First-principles data

Ba₃La₂Co₃Te₄ (space group R-3m); r²SCAN; largest atomic moment: 1.55 μB; magnetisation: 0.08 T; size of the spin polarisation at Fermi level: 80 %; lead of parallel spins over the best other order: 0.0 meV per magnetic atom
β-TaON; r2SCAN+rVV10; density: 11.02 g/cm³; energy above competing phases: -81 meV/atom; cohesive energy: 7.57 eV/atom
Chevrel phase LiMo6Se8 (space group R-3); r²SCAN; density: 6.43 g/cm³; energy above competing phases: 19 meV/atom; cohesive energy: 4.40 eV/atom; states at Fermi level: 0.59 per eV per atom
spinel Hf₃N₄; r²SCAN; energy of formation: -1.9 eV per atom
RbTlAl₂Te₄ (space group I422); r2SCAN, of the electrons alone; birefringence: 0.129; refractive index: 2.718
Na₂Sn₃O₇ (space group C2/m); DD-r2SCANH with spin-orbit coupling; excess of the least direct gap over the band gap by DD-r2SCANH: 0.00 eV
ScSn₂SbO₈ (space group P2); r²SCAN; volume: 12 Å³ per atom
Dy₂NiAs₂ (space group P6₃/mmc); PET-OMat; rise of pressure for each kelvin at fixed volume and 300 K by a learned potential: 2.54 MPa/K